Simulation summary

| Formula | Symmetry | System | Method | Remark | Result |
|---|---|---|---|---|---|
| glassy Ge–Sb–S (35 at.% Ge, 32 at.% Sb and 33 at.% S) | - | - | r2SCAN+rVV10 | a learned potential made the glass; its conductivities tend to be high | Cahill-Pohl minimum thermal conductivity at 300 K 0.40 W/(m K); Cahill-Pohl minimum thermal conductivity at high temperature 0.41 W/(m K); longitudinal speed of sound 3.12 km/s; transverse speed of sound 1.76 km/s |
| tetragonal PdFeScZr | I4/mmm, #139 | - | HSEsol | - | magnetic moment 0.4 μB/atom |
| orthorhombic TaSi | Pnma, #62 | -1% uniaxial strain along [001] | LDA (VWN) | - | calculated band gap 0.0 eV |
| orthorhombic Co₆TaTi₅ | Immm, #71 | - | r²SCAN | - | field gradient Vzz (Ta) -1.09 ×10²¹ V/m²; field gradient's asymmetry (Ta) 0.56; quadrupole coupling size (Ta) 83.2 MHz; highest NQR line (Ta) 17.2 MHz |
| hexagonal disodium diselenide (NaSe) | P6₃/mmc, #194 | on the lattice of NaS | r²SCAN | - | density of states within about 0.4 eV of the Fermi level 0.359 states/eV per atom |
| monoclinic Hf₃Sr₂O₈ | C2/m, #12 | - | r²SCAN | - | vibrational free energy (50 K) 60 meV/atom; vibrational free energy (100 K) 58 meV/atom; vibrational free energy (200 K) 47 meV/atom; vibrational free energy (298 K) 29 meV/atom; vibrational free energy (600 K) -66 meV/atom; vibrational free energy (1000 K) -247 meV/atom |
| monoclinic Li₂HPO₃·H₂O | P2₁/c, #14 | V_H, site 4e at 0.08 0.74 0.25 | r2SCAN+rVV10 with HSE06 band edges | - | zero phonon line (electron capture at charge 0) 5.67 eV; relaxation energy (electron capture at charge 0) 2.16 eV; emission peak if radiative (electron capture at charge 0) 3.50 eV; emission width at 300 K (electron capture at charge 0) 1.02 eV |
| tetragonal InPt₅As | P4/mmm, #123 | electron transport | HSE06 + SOC | - | Seebeck coefficient at 900 K (doping 1e+18 per cm³) -6 μV/K; Seebeck coefficient at 900 K (doping 1e+19 per cm³) -6 μV/K; Seebeck coefficient at 900 K (doping 1e+20 per cm³) -7 μV/K; Seebeck coefficient at 900 K (doping 1e+21 per cm³) -17 μV/K |